Simulation summary

Crystal  Space group  Theory  Remark  Result
AgPdNbO4  I4/mmm  r²SCAN  the magnetic order is undecided  total magnetic moment 0.22 μB per formula unit
KYbSiS4  P21  r2SCAN0  in its own antiferromagnetic order  total magnetic moment per formula unit 0.00 μB
zirconium diiodide  R-3  r2SCAN+D3  -  total magnetic moment per formula unit 0.3 μB
Nb4Ni14TlTe2  I4/mmm  r²SCAN  -  magnetic moment 0.00 μB per formula unit
calcium hydroxychloride  P63mc  r2SCAN+rVV10  -  magnetic moment 0.00 μB per formula unit
ReNi7  Fm-3m  DFT-LDA  -  magnetic moment per formula unit 0.71 μB
alumina  Pna21  r²SCAN  -  net magnetic moment 0.00 μB/formula unit
AuVF7  C2/m  r2SCAN+U  -  total magnetic moment 0.00 μB/formula unit
KNaF2  I41/amd  HSE  -  magnetic moment per formula unit 0.00 μB
V4I5Br3  Cm  DFT-LDA  not the ground state  total magnetic moment per formula unit 12.0 μB
Pb4SnS5  I4/mmm  HSE  -  net magnetic moment 0.00 μB per formula unit
LiAl5Te8  C2  r2SCAN+rVV10  -  magnetic moment 0.00 μB per formula unit
Mn4GaSi3  R3  GGA-PBEsol  another spin order may be lower  total magnetic moment 4.70 μB/formula unit
Tl3VBr6  P21/c  r2SCAN+U+rVV10  -  net magnetic moment 2.0 μB per formula unit
Ru3Se5F2  Pmma  r2SCAN+rVV10  the magnetic order is undecided  magnetic moment 1.70 μB per formula unit
TiNb3WOsB4  Pm  r²SCAN  -  total spin moment 0.00 μB per formula unit